DFT results

## Mn4Sn [I4/m]
r2SCAN results
largest site-resolved magnetic moment: 3.78 μ_B
net magnetization: 0.00 T
absolute DOS spin polarization at EF: 0.00 %
energetic preference for ferromagnetism over the lowest-lying alternative ordering: -112 meV per magnetic atom

## monoclinic Mn5Ge4O18 [C2/m]
r2SCAN results
remark: the magnetic order is undecided
largest site-resolved magnetic moment: 2.57 μ_B
net magnetization: 0.11 T
energetic preference for ferromagnetism over the lowest-lying alternative ordering: -18 meV per magnetic atom

## rhombohedral Ba6In2O [R-3]
r2SCAN results
remark: the magnetic order is undecided
largest site-resolved magnetic moment: 0.02 μ_B
net magnetization: 0.03 T
absolute DOS spin polarization at EF: 8 %

## tetragonal MnCo2Al4 [P4/mmm]
r2SCAN results
largest site-resolved magnetic moment: 3.06 μ_B
net magnetization: 0.34 T
absolute DOS spin polarization at EF: 6 %
energetic preference for ferromagnetism over the lowest-lying alternative ordering: 6 meV per magnetic atom

## orthorhombic Co9GeSi2 [Pmmn]
r2SCAN results
largest site-resolved magnetic moment: 1.94 μ_B
net magnetization: 1.17 T
absolute DOS spin polarization at EF: 39 %

## Cr2SnSe5 [Pnna]
r2SCAN+rVV10 results
largest site-resolved magnetic moment: 2.84 μ_B
net magnetization: 0.00 T
energetic preference for ferromagnetism over the lowest-lying alternative ordering: -29.8 meV per magnetic atom

## SrCa3Mn8O16 [P1]
r2SCAN+U results
largest site-resolved magnetic moment: 3.36 μ_B
net magnetization: 0.00 T
energetic preference for ferromagnetism over the lowest-lying alternative ordering: -21 meV per magnetic atom

## orthorhombic TiRu4Ta3O16 [Pmm2]
r2SCAN results
remark: the magnetic order is undecided
largest site-resolved magnetic moment: 0.94 μ_B
net magnetization: 0.13 T
absolute DOS spin polarization at EF: 62 %
energetic preference for ferromagnetism over the lowest-lying alternative ordering: -16 meV per magnetic atom

## rhombohedral Mn2FeTaO6 [R3]
r2SCAN+U results
largest site-resolved magnetic moment: 4.18 μ_B
net magnetization: 0.00 T
energetic preference for ferromagnetism over the lowest-lying alternative ordering: -64 meV per magnetic atom

## calcite-type cobaltous carbonate
r2SCAN+U results
largest site-resolved magnetic moment: 2.64 μ_B
net magnetization: 0.00 T
energetic preference for ferromagnetism over the lowest-lying alternative ordering: -6 meV per magnetic atom
expt.: saturation magnetisation = 0.0603 T (in the basal plane, spontaneous weak ferromagnetic moment of canted antiferromagnet, not sublattice saturation)

## cubic Ag2Ru2O7 [Fd-3m]
r2SCANh results
remark: the magnetic order is undecided
largest site-resolved magnetic moment: 1.47 μ_B
net magnetization: 0.37 T

## tetragonal Ba2Gd2Co6Si6I [I4/mmm]
r2SCAN results
largest site-resolved magnetic moment: 7.11 μ_B
net magnetization: 0.00 T
absolute DOS spin polarization at EF: 0.00 %
energetic preference for ferromagnetism over the lowest-lying alternative ordering: -25 meV per magnetic atom